crystal	space group	method	result
NpS₆Sr₂Zr	P2₁/c	r²SCAN+rVV10	energy above hull 24 meV/atom; cohesive energy 5.42 eV/atom; density 4.67 g/cm³; formation energy with spin-orbit coupling -2.099 eV/atom
F₆OSn₄	P2₁2₁2₁	r²SCAN	energy above hull 0.0 meV/atom; cohesive energy 4.15 eV/atom; density 4.67 g/cm³; formation energy with spin-orbit coupling -2.217 eV/atom
SrTeSe3	Pnma	r²SCAN+rVV10	energy above hull 63 meV/atom; cohesive energy 3.44 eV/atom; density 5.09 g/cm³; formation energy with spin-orbit coupling -0.924 eV/atom
AsCdCeN	P4/nmm	r²SCAN	energy above hull 0.0 meV/atom; cohesive energy 4.23 eV/atom; density 7.24 g/cm³